Calculations on Rb₅BiO₄F₂ (#38) with r2SCAN+rVV10 yield an electrons per atom (filled shells, Rb 4p) of 6.0, a band centre from the valence band top (filled shells, Rb 4p) of -8.79 eV, an electrons per atom (filled shells, Bi 6s) of 1.0, a band centre from the valence band top (filled shells, Bi 6s) of -7.27 eV, an electrons per atom (filled shells, Bi 6p) of 1.3 and a band centre from the valence band top (filled shells, Bi 6p) of -2.34 eV.
Calculations on MgHg₂Te₃ (#36) with r2SCAN and r2SCAN+rVV10 yield a refractive indices for light polarised (along a) of 2.938, a refractive indices for light polarised (along b) of 2.961 and a refractive indices for light polarised (along c) of 2.982.
With r2SCAN+rVV10 shifted to the HSE06 gap, we obtain for trirubidium phosphide (#194) a refractive index at 589 nm (across c) of 1.69 and a refractive index at 589 nm (along c) of 2.83.
Calculations on Ag₅AuF₈ (#82) with r2SCAN yield a distance to the next valence band of 0.30 eV.